{"formula": "Au3In2 with Pd on 6 of 12 Au sites", "xc": "r2SCAN", "volume change on forming from the elements [%]": -2.01, "heat of formation [eV/atom]": -0.385, "energy above competing phases [eV/atom]": 0.018}
{"formula": "CuSn-based alloy with site fractions of 4/10 Fe on the Cu sublattice and 2/10 Al on the Sn sublattice", "xc": "r2SCAN", "remark": "it fails the test of stability", "volume change on forming from the elements [%]": -1.98, "heat of formation [eV/atom]": 0.0606, "energy above competing phases [eV/atom]": 0.1469}